DFT results

At the DFT (r2SCAN) level, BaGaO(BO3) in Pccn shows a hole effective mass along the c axis of 5.8 mₑ and an a-axis hole mass mh,a of 9.3 mₑ.
According to r2SCAN+SOC, KAgP2O6 in P2_1/c has a valence-band spin splitting of 0.00 meV, a k-linear spin-splitting coefficient of the valence band of 0.00 eV Å, a spin-orbit-induced spin splitting in the conduction band of 0.00 meV and a spin-splitting coefficient αCB of 0.00 eV Å.
At the DFT (r2SCAN) level, Ba3Y2OsO9 in P-3m1 shows an atomic volume of 15.4 A^3/atom.
According to DFT (r2SCAN), VWAl in Cmcm has a total EPC strength λ of 0.254 and a mean free path of electrons at 300 K of 11.04 nm.
At the r2SCAN+U level, manganese scandium aluminum oxide (MnScAlO4) in Pnma shows an atomic volume of 11.8 A^3/atom.
At the DFT (r2SCAN) level, the Sr-Pd-Pt-Sn compound SrPdPtSn2 in I-4m2 shows a density of states at the Fermi level with spin-orbit coupling of 0.49 per eV per atom.
At the DFT (r2SCAN) level, NaCa2AtO6 in P2_1/c shows a distance to the convex hull of 0.0 meV per atom, a ρ_calc of 5.02 g/cm^3 and a formation enthalpy with spin-orbit coupling of -1.747 eV atom⁻¹.
According to DFT (r2SCAN), lutetium niobate (LuNbO4) in P2/c (calculated at 300 K) has a phonon frequency below which 50% of the heat is carried for a grain size of 100 nm of 86 cm^-1 and a phonon frequency below which 90% of the heat is carried for a grain size of 100 nm of 365 cm^-1.